Task: estimate the GFN1-xTB (tight binding) result for ordered Ge0.375Si0.625 (P3m1, No. 156).
Answer: unit cell volume (8 atoms) 182.3 Å³

Q: What does r2SCAN give for Al6Co2BaSi3 (P6/mmm, No. 191)?
A: The unit cell volume is 199.4 Å³ and the number of formula units Z is 1.

Q: What does r2SCAN give for Fe4MnN5 (Imm2, No. 44)?
A: The unit cell volume is 217.6 Å³ and the number of formula units Z is 2.

Q: What does PBEsol give for In3Ir3NbTa2 (Amm2, No. 38)?
A: The unit cell volume is 303.1 Å³, the number of atoms in the cell is 18 and the volume per atom is 16.84 Å³.

Task: estimate the PBE+D3(BJ) result for MoSSe (P63mc, No. 186).
Answer: unit cell volume 110.5 Å³ and number of atoms in the cell 6

Task: estimate the r2SCAN result for NiIrZrHf (F-43m, No. 216).
Answer: conventional cell volume (16 atoms) 271.0 Å³ and volume per atom 16.94 Å³

Task: estimate the r2SCAN result for silver indium disulfide (R3m, No. 160).
Answer: volume of the unit cell (hexagonal axes, Z = 3) 262.9 Å³

Task: estimate the HSE06 result for Cu4SrRaO8 (Pmmm, No. 47).
Answer: unit cell volume (Z = 1) 215.5 Å³

Q: What does r2SCAN give for Pt3Sr2 (Cmce, No. 64)?
A: The unit-cell volume (Z = 4) is 463.6 Å³.

Task: estimate the r2SCAN result for stannite copper zinc tin selenide.
Answer: unit cell volume 369.8 Å³, number of atoms in the cell 16 and volume per atom 23.11 Å³

Q: What does SevenNet-0 (machine-learned potential) give for HfZn2GeO6 (R3, No. 146)?
A: The cell volume V (hexagonal axes, 30 atoms) is 333.7 Å³.

Task: estimate the r2SCAN result for Ga2Hf (Imma, No. 74).
Answer: conventional cell volume (Z = 4) 204.1 Å³ and volume per atom 17.01 Å³